Computed values

r2SCAN predicts that AgBaB3S6 (Cc) has an optical dielectric constant of 4.55, an ε_ion of 2.70, a refractive index n of 2.13, a birefringence magnitude of 0.431, a reflectivity below the band gap of 0.131 and an electronic polarizability of 32.5 Å³ per formula unit.

r2SCAN predicts that Sr2GaSbS5 (Cmc21) (remark: has imaginary modes) has an optical dielectric constant of 6.36, a refractive index n of 2.52, a birefringence magnitude of 0.284, a reflectivity below the band gap of 0.187, an electronic polarizability of 33.4 Å³ per formula unit and a maximum polar LO phonon wavenumber of 384 1/cm.

HSE06 predicts that Ba2SnSe3F2 (Pnma) has an optical dielectric constant of 4.60, a refractive index n of 2.14, a birefringence magnitude of 0.141, a reflectivity below the band gap of 0.132 and an electronic polarizability of 26.4 Å³ per formula unit.

r2SCAN predicts that chalcopyrite GaAlAs2 (I-42d) has an optical dielectric constant of 9.65, an ε_ion of 2.02, a refractive index n of 3.11, a birefringence magnitude of 0.002, a reflectivity below the band gap of 0.263 and an electronic polarizability of 16.2 Å³ per formula unit.